DFT results

Q: What does BEEF-vdW give for SiGe3Te4I4 [No. 1]?
A: The energy of mixing ΔE_mix (reference states: SiTeI and GeTeI, both in space group C2/m) is 2.320 meV atom⁻¹.